iron aluminum oxide (FeAl3O6) (R3, #146), temperature: 300 / Boltzmann equation in r²SCAN+U (remark: without scattering by spins) / r2SCAN+U direction-averaged lattice thermal conductivity κL at 300 K: 18.5 W m-1 K-1 / lattice thermal conductivity along the least conductive direction at 300 K (BTE, r2SCAN+U): 18.26 W m-1 K-1 / κL,max/κL,min at 300 K from the r²SCAN+U phonon BTE: 1.04
ErBiV2W2O12 (P21, #4), temperature: 300 / Boltzmann equation in r²SCAN+U (remark: without scattering by spins) / r2SCAN+U direction-averaged lattice thermal conductivity κL at 300 K: 3.33 W m-1 K-1 / lattice thermal conductivity along the least conductive direction at 300 K (BTE, r2SCAN+U): 2.64 W m-1 K-1 / κL,max/κL,min at 300 K from the r²SCAN+U phonon BTE: 1.59